{"formula": "intermetallic Ti2Ni3Zn(10-14) surface", "sg": "No. 164", "case": "NSP calculation", "xc": "PBEsol", "surface energy [J/m²]": 1.9}
{"formula": "SrCaCrF7 (strontium calcium chromium fluoride)", "sg": "No. 62", "case": "(010) slab, top layer F, then F and SrCaCrF3", "xc": "r²SCAN+U", "surface energy [J/m²]": 0.4}
{"formula": "intermetallic TiTaPt4Zn2(113) surface", "sg": "No. 123", "xc": "r2SCAN", "surface energy [J/m²]": 1.7}
{"formula": "Ru7IrO16 (ruthenium iridium oxide)", "sg": "No. 71", "case": "(100) slab", "xc": "r2SCAN", "surface energy [J/m²]": 1.4}
{"formula": "FeSe2 (iron selenide)", "sg": "No. 205", "case": "(111) slab, NSP calculation", "xc": "r²SCAN+rVV10", "surface energy [J/m²]": 1.5}
{"formula": "Y2PTe", "sg": "R-3m", "case": "(11-20) surface, 4.1 Å film", "xc": "PBEsol", "surface energy [J/m²]": 1.1}
{"formula": "L12 Fe3Pt(111) surface", "xc": "r2SCAN", "surface energy [J/m²]": 2.1}